Task: estimate the GGA-PBEsol result for Al1 Mg1 Zr2 [P4/mmm].
Answer: heat of formation -0.2 eV per atom

Task: estimate the HSEsol result for La3 Te4 [I-43d].
Answer: heat of formation -1.9 eV per atom